Computed values

C1 Fe2 Mg1 Ru1 [P4/mmm]; r²SCAN; principal component of the electric field gradient at the magnesium site: 1.03 ×10²¹ V/m²; quadrupole asymmetry parameter for magnesium: 0.49; absolute value of the nuclear quadrupole coupling constant of magnesium: 4.95 MHz; highest Mg NQR frequency: 1.42 MHz; principal component of the electric field gradient at the iron site: -12.3 ×10²¹ V/m²; quadrupole asymmetry parameter for iron: 0.53